DFT results

* Cu2InGaS4 (space group I-4): HISS computed band gap 2.38 eV
* (010) KAuSe surface (space group Cmcm), 4.1 Å film: GGA-PBEsol computed band gap 1.95 eV
* Ba₂MgInAl₆ (space group C222): HSE V/N 24.9 A^3/atom
* SrAl2Sb2O7 (space group R32), O vacancy, site 18f at -0.0 0.61 0.07: r2SCAN with HSE06 band edges (remark: further charges may be stable) full width at half maximum of the emission band at 300 K for electron capture at charge +1 0.59 eV
* Ba₃La (space group Cmmm): HSE computed band gap 0.00 eV
* CaIn₂GeO₆ (space group R3), R3 order with 60% unlike pairs: HSE (remark: doubtful: it includes the strain energy of another functional's geometry) ΔEf -1.91 eV atom⁻¹
* anatase TiO₂ (space group I4₁/amd), Fe_Ti center: r2SCAN with HSE06 band edges (remark: further charges may be stable) unpaired-spin count for q = +1 3, unpaired-spin count for q = 0 4, unpaired-spin count for q = -1 5, unpaired-spin count for q = -2 4
* La₁₂MgNi₆ (space group Im-3): r²SCAN ηQ(Ni) 0.49, Ni quadrupolar coupling constant CQ (absolute value) 26.3 MHz, highest pure quadrupole resonance frequency of nickel 13.7 MHz
* Sc₅Co₂Au (space group I4/mcm): r²SCAN mean Bader atomic volume of scandium 12.8 Å3, mean Bader atomic volume of cobalt 24.4 Å3, mean Bader atomic volume of gold 38.6 Å3
* La₂ScAg (space group P4mm): r²SCAN free-carrier plasma frequency 2.72 eV, r.m.s. Fermi speed 3.03 ×10⁵ m/s, ρλ 21.5 ×10⁻¹⁶ Ω m², ωp,min 1.02 eV, plasma frequency along the direction where it is highest 3.26 eV, resistivity–mean free path product along the best axis 15.3 ×10⁻¹⁶ Ω m²
* GdIrCu (space group Imma): r²SCAN ηQ(Gd) 0.24, principal EFG component Vzz at the Cu site -5.32 ×10²¹ V/m², ηQ(Cu) 0.72
* GdP₅ (space group P2₁/m), at 600 K: r²SCAN wavenumber below which vibrational modes carry 50% of the heat current 51 cm^-1, wavenumber below which vibrational modes carry 90% of the heat current 133 cm^-1
* Yb on top of ZnTe (001): r2SCAN with HSE06 band edges (remark: this method failed a lab check: a barrier's change between two contacts on one III–V crystal; this method failed a lab check: a barrier's change between two nitrides or other such compounds on Si or Ge) n-SBH 0.117 eV, p-SBH 1.84 eV
* (100) cubic double perovskite Ba₂YBiO₆ surface, against: water: r2SCAN+rVV10 (remark: from the mean of two faces 0.6 eV apart; the crystal distorts in a learned potential) depth of the valence band maximum below the vacuum level in semilocal DFT 5.02 eV, surface semilocal EA 2.12 eV
* Rb₂HgF₆ (space group Fm-3m): MS0 reflectance R at λ = 589 nm 23.32 %, index of refraction n for 589 nm light 2.358, k at 589 nm 1.012, index of refraction n for 193 nm light 1.523, k at 193 nm 0.005
* YPS (space group Pnma): r²SCAN principal EFG component Vzz at the Y site -1.86 ×10²¹ V/m², ηQ(Y) 0.74, principal EFG component Vzz at the P site -11.8 ×10²¹ V/m², ηQ(P) 0.60, principal EFG component Vzz at the S site 1.87 ×10²¹ V/m², ηQ(S) 0.00